{"formula": "Ag2PdPt3S8", "sg": "No. 10", "case": "at 300 K", "xc": "r²SCAN", "lattice thermal conductivity within one 100 nm grain (a) [W/(m K)]": 2.3, "lattice thermal conductivity within one 100 nm grain (b) [W/(m K)]": 2.9, "lattice thermal conductivity within one 100 nm grain (c) [W/(m K)]": 2.6}
{"formula": "ZrRuB4", "sg": "Pbam", "xc": "r²SCAN", "field gradient Vzz (Zr) [×10²¹ V/m²]": 1.97, "field gradient's asymmetry (Zr)": 0.98, "quadrupole coupling size (Zr) [MHz]": 8.39, "highest NQR line (Zr) [MHz]": 2.23, "field gradient Vzz (Ru) [×10²¹ V/m²]": 0.85, "field gradient's asymmetry (Ru)": 0.22}
{"formula": "La3Zn4Ge2", "sg": "No. 12", "xc": "r²SCAN", "electrons per atom (filled shells, Ge 4s)": 1.5, "band centre from the Fermi level (filled shells, Ge 4s) [eV]": -8.35, "electrons per atom (filled shells, Ge 4p)": 3.5, "band centre from the Fermi level (filled shells, Ge 4p) [eV]": -2.06}
{"formula": "MgCoSi2O6", "sg": "C2/c", "xc": "r2SCAN+U", "electrons per atom (filled shells, Co 3d)": 7.2, "band centre from the valence band top (filled shells, Co 3d) [eV]": -2.41, "electrons per atom (filled shells, Si 3p)": 0.9, "band centre from the valence band top (filled shells, Si 3p) [eV]": -5.70, "electrons per atom (filled shells, O 2p)": 5.2, "band centre from the valence band top (filled shells, O 2p) [eV]": -3.96}
{"formula": "ilmenite-type LN", "case": "substitutional fluorine on the oxygen site", "xc": "r2SCAN with HSE06 band edges", "transition level above valence band (+1/0) [eV]": 4.07}
{"formula": "MgNiGa", "sg": "Imma", "xc": "r²SCAN", "absorption of a small sphere in water (400 to 700 nm) [μm²/μm³]": 17, "absorption of a small sphere in water (700 to 1350 nm) [μm²/μm³]": 4.6}
{"formula": "MgVO2", "sg": "P4/mmm", "case": "temperature: 300", "xc": "Boltzmann equation in r2SCAN+U", "mean width of the phonons, as a share of their frequency, at 300 K by the Boltzmann equation in r2SCAN+U [%]": 0.81, "share of the lattice thermal conductivity that is tunnelling between modes at 300 K by the Boltzmann equation in r2SCAN+U [%]": 0.47}
{"formula": "Ta2Se3", "sg": "No. 12", "xc": "r2SCAN+rVV10", "exfoliation energy [meV/Å²]": 21.5, "exfoliation energy [meV/atom]": 71, "layer work function [eV]": 4.97, "layer thickness between outermost nuclei [Å]": 4.67, "layer strain when freed [%]": 0.0}
{"formula": "RbPuWO6", "sg": "No. 74", "xc": "r²SCAN", "distance to the next valence band of its spin [eV]": 0.00}
{"formula": "MnHfO4", "sg": "No. 13", "xc": "r2SCAN+U", "nearest neighbours (Mn–O) [Å]": 1.85, "nearest neighbours (Hf–O) [Å]": 2.05}
{"formula": "WSTe", "sg": "No. 160", "xc": "rev-vdW-DF2", "remark": "without LO-TO splitting", "top optical phonon [cm⁻¹]": 385}
{"formula": "Rb2TiW3O12", "sg": "No. 5", "xc": "r2SCAN + SOC", "valence spin splitting [meV]": 0.00, "conduction spin splitting [meV]": 200}
{"formula": "Nb4SnC2", "sg": "Cmcm", "xc": "r²SCAN", "shear modulus [GPa]": 81, "Young's modulus [GPa]": 215}
{"formula": "amorphous Ge40Sb23Te37", "xc": "r2SCAN+rVV10", "remark": "a learned potential made the glass; this method failed its lab check; its conductivities tend to be low", "Allen-Feldman thermal conductivity (100 K) [W/(m K)]": 0.155, "Allen-Feldman thermal conductivity (150 K) [W/(m K)]": 0.162, "Allen-Feldman thermal conductivity (200 K) [W/(m K)]": 0.165, "Allen-Feldman thermal conductivity (250 K) [W/(m K)]": 0.166, "Allen-Feldman thermal conductivity (400 K) [W/(m K)]": 0.167, "Allen-Feldman thermal conductivity (500 K) [W/(m K)]": 0.168}
{"formula": "Sc4Rh3Ga", "sg": "No. 123", "xc": "r²SCAN", "field gradient Vzz (Ga) [×10²¹ V/m²]": -0.53, "field gradient's asymmetry (Ga)": 0.00, "quadrupole coupling size (Ga) [MHz]": 2.17, "highest NQR line (Ga) [MHz]": 1.09}
{"formula": "Ca2Pd21Si6", "sg": "No. 225", "xc": "r²SCAN", "elastic constant (C11) [GPa]": 215, "elastic constant (C12) [GPa]": 128, "elastic constant (C44) [GPa]": 46.5}